With r²SCAN, we obtain for Mn2NiSi [I-4m2, tetragonal] a volume per atom of 12 Å³ per atom. With r²SCAN, we obtain for CuNb2Ru6Ta3 [P4mm, tetragonal] a bulk modulus of 242 GPa. With r²SCAN, we obtain for Pd2CuAu3In3 [P-62m] an electric field gradient Vzz at Pd of 1.99 ×10²¹ V/m², a Pd quadrupolar asymmetry parameter ηQ of 0.00, an absolute value of the nuclear quadrupole coupling constant of palladium of 31.8 MHz, a max. NQR freq. (Pd) of 9.54 MHz, an electric field gradient Vzz at In of -6.86 ×10²¹ V/m² and an In quadrupolar asymmetry parameter ηQ of 0.59. With TASK, we obtain for Ba3Cu2Mg2P4 [P-3m1, trigonal] (at the lattice parameters of Ba3Mg2Cu2As4) a calculated minimum direct band gap of 1.539 eV. Calculations on Hf4TiV [Amm2, orthorhombic] with r²SCAN yield a density of states within about 0.2 eV of the Fermi energy of 1.124 states/eV per atom, an electron spin polarization in an energy window around EF of -13.74 % and a largest local spin magnetic moment μ_spin of 2.238 Bohr magnetons. With r²SCAN, we obtain for Mg4NiRh3 [R-3m] an electric field gradient Vzz at Ni of 0.45 ×10²¹ V/m², a Ni quadrupolar asymmetry parameter ηQ of 0.00, an absolute value of the nuclear quadrupole coupling constant of nickel of 1.75 MHz and a max. NQR freq. (Ni) of 0.875 MHz. Calculations on Cu2ZnSnSe3S [P1] with r²SCAN yield a valence-band separation Ev1 − Ev2 of 0.01 eV. Calculations on Sc6AsO12 [R-3] with r²SCAN yield an electric field gradient Vzz at Sc of -4.41 ×10²¹ V/m², a Sc quadrupolar asymmetry parameter ηQ of 0.35, an absolute value of the nuclear quadrupole coupling constant of scandium of 23.5 MHz, a max. NQR freq. (Sc) of 4.96 MHz, an electric field gradient Vzz at As of 1.60 ×10²¹ V/m² and an As quadrupolar asymmetry parameter ηQ of 0.00. With r2SCAN+U, we obtain for AuV2O6 [C2/c] a formation energy relative to the convex hull of 93 meV atom⁻¹, a volumetric mass density of 5.05 g/cm^3 and a formation energy with SOC of -1.739 eV per atom. With GGA-PBEsol, we obtain for NbNi3 [Pmmn, orthorhombic] (-1% [010] uniaxial strain) a minimum optical phonon frequency ω_min at the Γ point (imaginary modes negative) of 143.8 cm^-1. Calculations on Ga4Ge2In3 [P-62m, hexagonal] with r²SCAN yield an absorptive part of the interband relative permittivity at 3 eV of 10 and an absorptive part of the interband relative permittivity at 5 eV of 2.1. With HSEsol, we obtain for Cd2MgTe3 [Cm, monoclinic] (at the lattice parameters of MgZn2Te3) a calculated minimum direct band gap of 2.533 eV.